First-principles data

At the r²SCAN level, Mn5Al8 in I4/mmm shows a unit cell volume of 386.1 Å³, a number of atoms in the cell of 26 and a volume per atom of 14.85 Å³. According to r²SCAN, Zr3MnSb5 in P6_3/mcm has a unit-cell volume of 409.9 Å³ and a number of formula units Z of 2.